Calculated properties

Q: What does HISS give for Co2 Ga1 Ru1 (Fm-3m) (same cell size and shape as FeCo₂Ga)?
A: The lowest optical phonon at the zone centre (negative if imaginary) is 141.3 cm⁻¹.

Q: What does DFT (PBEsol) give for KLaBaF6 (P-6) (on the lattice of KLaPbF6)?
A: The lowest optical phonon at the zone centre (negative if imaginary) is 33.23 cm⁻¹.

Task: estimate the vdW-DF3-opt2 result for V3Zn (Pm-3n).
Answer: lowest optical phonon at the zone centre (negative if imaginary) 110.7 cm⁻¹

Task: estimate the DFT (PBEsol) result for cupric oxide (CuO) (R3m).
Answer: lowest optical phonon at the zone centre (negative if imaginary) 56.71 cm⁻¹

Q: What does DFT (PBEsol) give for ZrAu3 (I4/mmm)?
A: The lowest optical phonon at the zone centre (negative if imaginary) is 100.0 cm⁻¹.

Task: estimate the MACE-MPA-0 (machine-learned potential) result for Co2 In3 Ta3 (P-62m).
Answer: lowest optical phonon at the zone centre (negative if imaginary) 72.74 cm⁻¹

Q: What does DFT (PBEsol) give for ordered LaBr₂I₀.₅Cl₀.₅ (Amm2) ([010]–[100] shear strain: +3.6%)?
A: The lowest optical phonon at the zone centre (negative if imaginary) is 49.38 cm⁻¹, the mean electronic relative permittivity is 4.420 and the long-wavelength refractive index (mean over directions) is 2.102.

Q: What does SevenNet-0 (machine-learned potential) give for C1 N2 Nb1 V2 (Amm2)?
A: The lowest optical phonon at the zone centre (negative if imaginary) is 84.06 cm⁻¹.

Task: estimate the HSE06 hybrid DFT result for ordered Mg₀.₅Cd₀.₂₅Zn₀.₂₅O (I-42m).
Answer: lowest optical phonon at the zone centre (negative if imaginary) 133.5 cm⁻¹

Task: estimate the Stillinger-Weber (force field) result for ordered Cd₀.₂Zn₀.₈Se₀.₈Te₀.₂ (R3m) (under 1 GPa pressure).
Answer: lowest optical phonon at the zone centre (negative if imaginary) 37.03 cm⁻¹

Q: What does PET-OMat-S (machine-learned potential) give for In1 N1 Y3 (Pm-3m) (+1.5% (001) biaxial strain)?
A: The lowest optical phonon at the zone centre (negative if imaginary) is 103.1 cm⁻¹.

Task: estimate the r2SCAN meta-GGA result for Cr2 Rh9 W1 (P-3m1).
Answer: lowest optical phonon at the zone centre (negative if imaginary) 105.2 cm⁻¹

Q: What does DFT (PBEsol) give for Al1 B2 N2 P1 (I-4m2) (under 20 GPa pressure)?
A: The lowest optical phonon at the zone centre (negative if imaginary) is 266.9 cm⁻¹, the mean lattice thermal conductivity at 300 K is 177.7 W/(m K), the lattice thermal conductivity across the c axis at 300 K is 196.4 W/(m K) and the mean lattice thermal conductivity at 300 K with a single isotope of each element is 184.9 W/(m K).

Q: What does HSE06 hybrid DFT give for Ca1 Ge1 Ir2 Si1 (I4mm)?
A: The lowest optical phonon at the zone centre (negative if imaginary) is 127.4 cm⁻¹.

Q: What does PET-MAD-S 1.6 (machine-learned potential) give for C1 Ga1 Zr2 (R-3m)?
A: The lowest optical phonon at the zone centre (negative if imaginary) is 108.4 cm⁻¹.

Task: estimate the PET-MAD-S 1.6 (machine-learned potential) result for Ag1 Au2 Cu1 Sc2 (I4/mmm).
Answer: lowest optical phonon at the zone centre (negative if imaginary) 40.79 cm⁻¹

Task: estimate the EAM (force field) result for Al2 Cu1 Pt1 Ti2 (P-6m2).
Answer: lowest optical phonon at the zone centre (negative if imaginary) -50.83 cm⁻¹

Q: What does r2SCAN meta-GGA give for BaGeF6 (Fm-3m) (on the lattice of BaSnF6)?
A: The lowest optical phonon at the zone centre (negative if imaginary) is 70.38 cm⁻¹, the mean electronic relative permittivity is 1.727, the long-wavelength refractive index (mean over directions) is 1.314 and the birefringence (extraordinary less ordinary index) is 0.000.

Task: estimate the PET-OMat-S (machine-learned potential) result for HfWO4 (Cmmm) (remark: doubtful: it relaxed to a cell whose proportions differ from the given one's by over 8%).
Answer: lowest optical phonon at the zone centre (negative if imaginary) -366.7 cm⁻¹

Q: What does PET-MAD-S 1.6 (machine-learned potential) give for Tl3BiS4 (I4/mmm)?
A: The lowest optical phonon at the zone centre (negative if imaginary) is -115.9 cm⁻¹.

Q: What does r2SCAN meta-GGA give for Sc2S (P-3m1)?
A: The lowest optical phonon at the zone centre (negative if imaginary) is 177.7 cm⁻¹.

Q: What does MACE-MPA-0 (machine-learned potential) give for AgBiOTe (P4/nmm)?
A: The lowest optical phonon at the zone centre (negative if imaginary) is 18.03 cm⁻¹.

Task: estimate the DFT (PBEsol) result for lithium zinc arsenide (LiZnAs) (P6₃mc).
Answer: lowest optical phonon at the zone centre (negative if imaginary) 85.51 cm⁻¹

Q: What does PET-MAD-S 1.6+D3(BJ) (machine-learned potential) give for PoAsBr (P3m1)?
A: The lowest optical phonon at the zone centre (negative if imaginary) is 61.40 cm⁻¹.